Calculated properties

We ran r²SCAN + SOC on electrons in Ag2CuPO4 in P1 (remark: The undoped crystal's own electrons and holes change the coefficient by 10 μV/K or more up to 10¹⁸ per cm³ at 600 K and up to 10¹⁹ at 900 K, and the second set's often at heavier doping and lower temperature too. Those values hang on the gap, and on giving electrons and holes the same relaxation time. r2SCAN usually makes a gap too narrow. HSE06 gives these bands a gap of 1.60 eV) and found that its maximum S²σ/τ at room temperature is 5.4 ×10¹⁰ W/(m K² s), its maximum S²σ/τ at 600 K is 14 ×10¹⁰ W/(m K² s) and its maximum S²σ/τ at 900 K is 24 ×10¹⁰ W/(m K² s).
When barium hexafluoroplatinate in R$\bar{3}$m is calculated with r²SCAN, the ΔE$_{hull}$ is 5 meV/atom, the E$_{coh}$ per atom is 4.29 eV atom⁻¹, the ρ is 6.31 g/cm³ and the formation enthalpy with spin-orbit coupling is -2.688 eV atom⁻¹.
When the palladium scandium oxide PdSc$_2$O$_4$ in Pbcn is calculated with r²SCAN, the ρ is 5.17 g/cm³, the E$_{hull}$ (compound itself excluded from the hull) is 156 meV/atom and the E$_{coh}$ per atom is 6.13 eV atom⁻¹.
We ran r²SCAN+rVV10 with HSE06 band edges on a magnesium-for-lithium substitution (Mg$_{\mathrm{Li}}$) in lithium barium arsenide LiBaAs in P$\bar{6}$m2 (at the allowed chemical potentials that minimize its formation energy) and found that its E$_{form}$ (E$_F$ at midgap) is 0.01 eV.